Computed values

[DFT-r2SCAN] LaNiAuGa2 (P4/nmm): states at Fermi level with spin-orbit coupling = 0.61 per eV per atom
[DFT-r2SCAN] HfTiFeRu intermetallic (No. 99): states at Fermi level with spin-orbit coupling = 0.28 per eV per atom, cohesive energy with spin-orbit coupling = 5.83 eV/atom
[DFT-r2SCAN] Sc5Ni2PtIn2 (P4/mbm): states at Fermi level with spin-orbit coupling = 0.65 per eV per atom
[r²SCAN+rVV10] Y8GeP3Te3 (No. 166): states at Fermi level with spin-orbit coupling = 0.42 per eV per atom
[DFT-r2SCAN] Y2Au4Zn5 (Fmmm): states at Fermi level with spin-orbit coupling = 0.25 per eV per atom
[DFT-r2SCAN] Sc6Ge2PTe3 (No. 12): states at Fermi level with spin-orbit coupling = 0.25 per eV per atom
[DFT-r2SCAN] Cu2NpRuO8 (Cmmm): states at Fermi level with spin-orbit coupling = 0.18 per eV per atom
[DFT-r2SCAN] Hf3ZrNi2 intermetallic (No. 42): states at Fermi level with spin-orbit coupling = 0.72 per eV per atom, cohesive energy with spin-orbit coupling = 5.79 eV/atom